Simulation summary

The point defect Co$_\text{In}$ in rhombohedral ordered In$_{1.5}$Al$_{0.5}$O$_3$ [R$\bar{3}$] was studied in r2SCAN with HSE06 band edges (remark: further charges may be stable), where its unpaired-electron count n$_{unp}$ at a net charge of +2 equals 2, its unpaired-electron count n$_{unp}$ at a net charge of 0 equals 4 and its unpaired-electron count n$_{unp}$ at a net charge of -1 equals 3.